When ZrGa2Al6 in C2/m is calculated with r²SCAN, the zz component of the Zr electric-field-gradient tensor in its principal axis system is -4.95 ×10²¹ V/m², the η_Q(Zr) is 0.15, the magnitude of the Zr quadrupole coupling constant is 21.1 MHz, the highest pure quadrupole resonance frequency of zirconium is 6.30 MHz, the zz component of the Ga electric-field-gradient tensor in its principal axis system is 6.20 ×10²¹ V/m² and the η_Q(Ga) is 0.29.

We ran HSE06+BSE on cubic manganese hexafluorozirconate and found that its E_b^exc of the direct-exciton ground state is 1.853 eV and its refractive index n at 589 nm with electron-hole interaction is 1.442.

When NaLiIn2Te4 in I-4 is calculated with r2SCAN+rVV10 shifted to the HSE06 gap, the computed absorption edge offset above E_g is 0.11 eV, the direct absorption onset at α = 10 μm⁻¹ is 2.78 eV, the 589 nm absorption coefficient due to k-conserving transitions is 0.00 per μm and the maximum theoretical PV efficiency for a 0.5-micrometer-thick absorber (direct absorption only) is 15.8 %.

We ran r²SCAN on Bi2Cu5B4O14 in P-1 and found that its magnetic moment per atom is 0.04 Bohr magnetons per atom.

When Hf2In in I4/mmm is calculated with r²SCAN, the closest Hf–In contact distance is 3.05 Å.

When RhSCl in P63mc is calculated with HSE06 with spin-orbit coupling where it matters, averaged at 300 K, over all directions, the HSE06 mean hole effective mass m_h* is 2.59 m_0.

We ran r2SCAN+rVV10 on Cs3Pb4Cl12 in Im-3 and found that its D(E_F) is 0.17 per eV per atom.

We ran r²SCAN on Ca3RhAg2 in Cmmm and found that its bare Drude plasma energy is 4.22 eV, its minimum unscreened ħω_p over polarizations is 4.14 eV, its ħω of the lowest plasmon is 8.14 eV, its Q_LSP (−ε′/ε″) at 633 nm is 1.1, its fraction of incident sunlight absorbed by an opaque specimen is 29 % and its T_vis of a 10 nm film is 43 %.

We ran r2SCAN+rVV10 on Nb2C(011) covered by ScPt3(100) and found that its interface separation energy is 3.84 J/m2, its d_min (film–substrate) is 2.12 Å and its contact potential difference is 1.38 eV.

When BaPd2Sb in Pmmn is calculated with r2SCAN+rVV10, the zz component of the Ba electric-field-gradient tensor in its principal axis system is -10.7 ×10²¹ V/m², the η_Q(Ba) is 0.53, the magnitude of the Ba quadrupole coupling constant is 61.0 MHz, the highest pure quadrupole resonance frequency of barium is 31.9 MHz, the zz component of the Pd electric-field-gradient tensor in its principal axis system is 12.7 ×10²¹ V/m² and the η_Q(Pd) is 0.15.

We ran HSE06+SOC on holes in AlPO4 in P21 and found that its S (600 K, doping 1e+18 cm⁻³) is 784 uV/K, its S (600 K, doping 1e+19 cm⁻³) is 585 uV/K, its S (600 K, doping 1e+20 cm⁻³) is 387 uV/K and its S (600 K, doping 1e+21 cm⁻³) is 194 uV/K.

We ran HSE06 on the huntite-type yttrium gallium borate (11-23) surface (terminated by a half-occupied layer of O over a half-occupied layer of Ga, B, 2 O, a half-occupied layer of O, O, a half-occupied layer of B, Ga, 2 O, 2 O, B (out of BO) and 2 Ga, from the bulk band edges) and found that its E_vac − E_CBM is 1.83 eV.

We ran r2SCAN0, of the electrons alone, at long wavelengths on Y2W3O12 (yttrium tungstate) in Pba2 and found that its refractive index is 1.697 and its birefringence δ is 0.037.

We ran PBEsol on Al3InNP2As in Pm and found that its formation enthalpy is -0.43 eV per atom.

When Zn3Mo2O9(001) covered by MoO3(100) is calculated with r2SCAN+rVV10, the interface separation energy is 0.332 J/m2, the d_min (film–substrate) is 2.53 Å and the interface dipole is 0.313 eV.

We ran r²SCAN on Cd substituting for Sn (site 1 of 2) in Mn2FeSn3 in Cmmm (1 in 18) and found that its electronic density of states near the Fermi level (within about 0.4 eV) is 0.532 states/eV per atom, its spin polarization around the Fermi energy is -14.83 %, its total spin moment per cell is 52.23 Bohr magnetons and its maximum site-projected spin moment is 3.549 Bohr magnetons.

We ran r2SCAN, an upper bound on Mg2Zr5O12 in P-1 and found that its polar well depth is 0.0 meV per atom and its polarization switching barrier is 0.0 meV per atom.

We ran PET-OMat-S (machine-learned potential) on Ta2MoRh in P4/mmm and found that its minimum optical phonon frequency ω_min at the Γ point (imaginary modes negative) is 93.77 cm⁻¹.

We ran r²SCAN on EuNi5 in P6/mmm and found that its Eu 5d partial density of states at the Fermi level per eV per Eu atom is 0.22, its Eu 4f partial density of states at the Fermi level per eV per Eu atom is 3.08 and its Ni 3d partial density of states at the Fermi level per eV per Ni atom is 0.99.

When Hf5MoN6 in C2/m is calculated with r²SCAN, the formation enthalpy is -1.64 eV per atom.

We ran r2SCAN+rVV10 on CsBa2Br5 in P21/c (at T = 300 K) and found that its phonon thermal conductivity (κ_ph) is 0.47 W m-1 K-1, its lattice thermal conductivity κ_pure of isotopically pure material is 0.47 W m-1 K-1, its lattice thermal conductivity including grain-boundary scattering (100 nm grains) is 0.42 W m-1 K-1, its lattice thermal diffusivity α_L is 0.42 mm²/s, its volumetric heat capacity at constant volume is 1.11 MJ/(m³ K) and its anharmonic phonon linewidth as a percentage of phonon frequency (weighted by heat capacity) is 4.3.

When Cs4Os2OCl10 in Pbca is calculated with r2SCAN+rVV10, the average volume per atom is 29.2 A^3/atom.

When a substitutional O impurity at the As site in CaGa2As2 in P63/mmc (growth conditions most conducive to defect formation) is calculated with r2SCAN with HSE06 band edges (remark: further charges may be stable), the formation energy with the Fermi level at midgap is 1.37 eV.

When Na2Fe(SO4)2·4H2O in P21/c is calculated with HSE06, the computed direct gap E_g^dir is 4.36 eV.